Q: What does DFT-LDA give for NaCl-type ILi?
A: The unit cell volume (Z = 4) is 195.8 Å³.

Q: What does mBEEF give for trigonal Al2C2HfV3 [P3m1]?
A: The cell volume V is 102.8 Å³ and the number of formula units Z is 1.

Task: estimate the PET-MAD-S 1.6 (machine-learned potential) result for rhombohedral ordered Sc0.625Al0.375N [R-3m].
Answer: conventional cell volume (hexagonal axes) 486.3 Å³, number of atoms in the cell 48 and volume per atom 10.13 Å³

Q: What does GGA-PBE give for triclinic Bi3O7Sb [P-1]?
A: The unit-cell volume is 340.1 Å³ and the number of atoms in the cell is 22.

Q: What does r²SCAN+rVV10 give for rhombohedral Ba2IP [R3m]?
A: The volume of the conventional unit cell (hexagonal axes) is 478.4 Å³ and the number of formula units Z is 3.

Q: What does r²SCAN+rVV10 give for Co3MnSe4 [P-42m]?
A: The volume of the conventional unit cell (Z = 1) is 160.2 Å³ and the volume per atom is 20.03 Å³.

Task: estimate the PET-OMAD-S (machine-learned potential) result for M-type O4TaY.
Answer: unit-cell volume (Z = 4) 289.8 Å³ and volume per atom 12.08 Å³

Task: estimate the PBE+D3(BJ) result for NaAgSe [P4/nmm].
Answer: unit cell volume (Z = 2) 125.2 Å³

Task: estimate the GGA-PBEsol result for Na2AlGaSe4 [I-4].
Answer: unit-cell volume 414.3 Å³ and number of formula units Z 2

Q: What does r²SCAN give for cubic PdSn2 [Fm-3m]?
A: The cell volume V (Z = 4) is 272.2 Å³ and the volume per atom is 22.68 Å³.

Q: What does SCAN give for zinc-blende AlAs [F-43m]?
A: The unit cell volume is 182.5 Å³ and the number of atoms in the cell is 8.

Task: estimate the GGA-PBEsol result for trigonal AlB2P2Sb [P3m1].
Answer: cell volume (Z = 1) 99.54 Å³ and volume per atom 16.59 Å³

Task: estimate the AM05 result for Mn2PtPd5 [P4/mmm].
Answer: unit cell volume 113.9 Å³, number of atoms in the cell 8 and volume per atom 14.24 Å³

Q: What does r²SCAN give for KIrS2 [P63/mmc]?
A: The volume of the conventional unit cell (8 atoms) is 160.1 Å³.

Q: What does r²SCAN+D3(BJ) give for orthorhombic Cl6NO2V [Cmmm]?
A: The unit cell volume (Z = 2) is 423.8 Å³ and the volume per atom is 21.19 Å³.

Q: What does r²SCAN+rVV10 give for Cs3Cu2Cl5 [Pnma]?
A: The unit cell volume is 1224 Å³, the number of formula units Z is 4 and the volume per atom is 30.61 Å³.